According to SOGGA, Al4Sb3As in R-3m has a volume of 21.5 Å³ per atom.
According to MEAM (force field), intermetallic V5Co in Cmmm has a volume of 13.1 Å³ per atom.